First-principles data

Ba3CoFeO7 (Cm) by r2SCAN+U → cell volume V 401.3 Å³, number of atoms in the cell 24, volume per atom 16.72 Å³